Calculated properties

PBEsol gives trigonal Ba$_2$CdS$_3$ (P$\bar{3}$m1, #164) a cell volume V of 162.3 Å³, a number of formula units Z of 1 and a volume per atom of 27.05 Å³.
HSE06 gives cubic AlPd$_2$Cu (Fm$\bar{3}$m, #225) a unit-cell volume (Z = 4) of 219.2 Å³ and a volume per atom of 13.70 Å³.
PET-OMat-S (machine-learned potential) gives double half-Heusler Ti$_2$Ni$_2$InSb a volume of the unit cell of 420.2 Å³ and a number of formula units Z of 4.
PBEsol gives hexagonal Na$_6$CdS$_4$ (P6$_3$mc, #186) a volume of the unit cell of 496.6 Å³, a number of atoms in the cell of 22 and a volume per atom of 22.57 Å³.